compound & case & functional & remark & result \\
\hline
YGe on diamond(110) & - & r2SCAN with HSE06 band edges & this method failed its lab check & electron injection barrier 4.36 eV; hole injection barrier 0.94 eV \\
C2/m TaSb2(10-1) on F-43m BeS(110) & - & r2SCAN+rVV10 with HSE06 band edges & this method failed a lab check: a barrier's change between two metals on one substrate & electron injection barrier 1.89 eV; hole injection barrier 2.19 eV \\
monolayer InSe on Ta2Se & - & r2SCAN+rVV10 with HSE06 band edges & this method failed a lab check: a barrier's change between two contacts, against spectra & electron injection barrier 0.08 eV; hole injection barrier 2.332 eV \\
ML gallium(II) sulfide supported on 1T-TaSe$_{2}$ & - & r2SCAN+rVV10 with HSE06 band edges & this method failed a lab check: a barrier's change between two contacts, against spectra & electron injection barrier 1.414 eV; hole injection barrier 1.86 eV \\
Co$_{2}$AlSi$_{2}$ (11-20)/hexagonal cadmium sulfide (11-20) interface & - & r2SCAN+rVV10 with HSE06 band edges & this method failed a lab check: a barrier's change between two metals on one substrate & electron injection barrier -0.114 eV; hole injection barrier 2.31 eV \\
Sb in place of Ge at the interface of NiGe(001) on Ge(001) & 1.03×10¹⁴ per cm² & r2SCAN & the Fermi level reaches a band edge; an idealized interface; this method failed its lab check & Schottky barrier height for electrons, φ$_{Bn}$ 0.37 eV; hole barrier height -0.02 eV \\
silicon ditelluride (10-10)/yttrium tantalate (010) interface & - & r2SCAN+rVV10 with HSE06 band edges & this method failed a lab check: a barrier's change between two metals on one substrate & electron injection barrier 1.60 eV; hole injection barrier 4.03 eV \\
copper (100)/ruthenium diarsenide (101) interface & - & r2SCAN+rVV10 with HSE06 band edges & this method failed a lab check: a barrier's change between two metals on one substrate & electron injection barrier 0.526 eV; hole injection barrier 0.472 eV \\